Calculated properties

crystal  space group  functional  result
Ag1 Al1 Pt1 Ti1  No. 119  r²SCAN+rVV10  cell volume (8 atoms) 123.8 Å³
CuNiPtS3  P-4m2  r²SCAN  unit cell volume (Z = 2) 206.0 Å³
Br1 C1 I1 N2 Sr2  No. 8  MACE-MPA-0 (machine-learned potential)  volume of the unit cell (14 atoms) 363.4 Å³
Al1 Mg3 P3  No. 14  r²SCAN  conventional cell volume 1208 Å³; number of atoms in the cell 56
Ga2 S5 Si1  No. 14  r²SCAN+rVV10  unit cell volume (32 atoms) 693.1 Å³; volume per atom 21.66 Å³
O8 Si3 Sn1  No. 156  rigid-ion Morse (force field)  cell volume 235.6 Å³; number of formula units Z 1; volume per atom 19.63 Å³
BaRh2Ga2  I4/mmm  r²SCAN  cell volume 207.9 Å³; number of formula units Z 2
Ge1 K4 P4 S12  No. 15  r²SCAN0  unit cell volume (Z = 4) 2250 Å³; volume per atom 26.78 Å³
Al1 Si1 W1  No. 153  r²SCAN  unit cell volume (Z = 3) 127.4 Å³
Ge1 Sc2 Te4  No. 119  GGA-PBEsol  volume of the unit cell 389.7 Å³; number of atoms in the cell 14
Hf3 Mo1 N4  No. 187  r²SCAN  unit cell volume (8 atoms) 89.55 Å³; volume per atom 11.19 Å³
tetragonal NbRu  -  GGA-PBEsol  unit cell volume (2 atoms) 30.95 Å³
C11H15AgCl2N2O2  No. 1  r²SCAN+D3(BJ)-ATM  unit-cell volume (33 atoms) 327.9 Å³
Cs2 Ir1 O6 Rb3  No. 12  r²SCAN  unit cell volume (Z = 2) 492.2 Å³; volume per atom 20.51 Å³
Hf2 Mg1 N5 Zr2  No. 8  GGA-PBEsol  unit-cell volume 226.6 Å³; number of formula units Z 2
LiTl4I5  R-3m  r²SCAN+rVV10  unit cell volume (hexagonal axes) 1162 Å³; number of atoms in the cell 30
Rb3ZnF6  P-1  r²SCAN  volume of the conventional unit cell (Z = 1) 181.9 Å³; volume per atom 18.19 Å³
Al2 Sr1 Zn2  No. 139  r²SCAN  conventional cell volume 203.4 Å³; number of atoms in the cell 10
As4 Ge1 Sn2  No. 111  r²SCAN+rVV10  cell volume V (Z = 1) 182.6 Å³; volume per atom 26.09 Å³
CaPdGa  Pnma  r²SCAN  unit-cell volume 241.0 Å³; number of formula units Z 4
InSCl  P21/c  r²SCAN+rVV10  cell volume V (Z = 4) 293.6 Å³; volume per atom 24.47 Å³
beta-lithium aluminide  -  r²SCAN  cell volume (16 atoms) 255.0 Å³
MnScSn2Te5  Cmc21  r²SCAN+rVV10  conventional cell volume (Z = 4) 1124 Å³
Cd1 Mg2 O4 Zn1  No. 38  MACE-MPA-0 (machine-learned potential)  unit cell volume (16 atoms) 224.2 Å³
S1 Se3 W2  No. 31  PBE+D3(BJ)  volume of the conventional unit cell 231.2 Å³; number of formula units Z 2; volume per atom 19.27 Å³
Ga2BAs3  Imm2  GGA-PBE  unit cell volume (Z = 2) 241.0 Å³; volume per atom 20.08 Å³
Ba2 O6 Sn1 Zr1  No. 123  rigid-ion Morse (force field)  cell volume (Z = 1) 144.3 Å³
Br24 Cl12 Cs12 Pb11 Sn1  No. 12  HSEsol  unit cell volume 4328 Å³; number of atoms in the cell 120
D022 NbPd3  -  r²SCAN+rVV10  conventional cell volume (Z = 2) 120.8 Å³; volume per atom 15.10 Å³
Ca1 Ge1 O9 Si3  No. 188  r²SCAN  unit cell volume (Z = 2) 338.2 Å³
Sr3Nb2O8  R-3m  r²SCANh  cell volume V (hexagonal axes) 608.8 Å³; number of formula units Z 3
rhombohedral potassium niobate  -  PW91  unit cell volume (hexagonal axes) 199.6 Å³; number of atoms in the cell 15